Calculations on Pd6RhV2 in C2/m, #12 with r²SCAN yield a largest local spin moment inside an integration sphere of 1.44 μB. Calculations on In4Rb in I4/mmm, #139 with r²SCAN yield a ρλ along the worst axis of 58.1 ×10⁻¹⁶ Ω m². With r²SCAN, we obtain for Mg4Si2Sr in P4_2/mnm, #136 a compression modulus of 51 GPa. Calculations on AlMn in Pnma, #62 with r²SCAN yield an interband part of Im ε(ω) at a photon energy of 0.5 eV of 23, an interband part of Im ε(ω) at a photon energy of 0.75 eV of 32, an interband part of Im ε(ω) at a photon energy of 1 eV of 28, an interband part of Im ε(ω) at a photon energy of 1.25 eV of 23, an interband part of Im ε(ω) at a photon energy of 1.5 eV of 22 and an interband part of Im ε(ω) at a photon energy of 2 eV of 17.